{"compound": "MgHo4Co", "space_group": "F-43m, No. 216", "method": "PBE", "volume of the conventional unit cell (96 atoms) [Å³]": 2444}
{"compound": "PtGaGe", "space_group": "F-43m", "method": "r2SCAN", "cell volume (12 atoms) [Å³]": 212.6}
{"compound": "IrNi3Si8", "space_group": "P4/mmm", "method": "SevenNet-l3i5 (machine-learned potential)", "remark": "doubtful: it relaxed to a cell whose proportions differ from the given one's by over 8%", "volume of the conventional unit cell (Z = 1) [Å³]": 167.1}
{"compound": "LaAuSnS3", "space_group": "Cmcm", "method": "r2SCAN", "unit cell volume (24 atoms) [Å³]": 632.3}